Computed values

Ca6Pb2NH (Fm-3m) | r²SCAN | EFG V_zz (H) 0.00 ×10²¹ V/m²
NaTl₂PuI₆ (R3) | r2SCAN+U | EFG V_zz (Na) 0.081 ×10²¹ V/m² | asymmetry parameter η of the Na EFG tensor 0.48 | Na NQCC (absolute value) 0.203 MHz | highest-frequency Na NQR line 0.105 MHz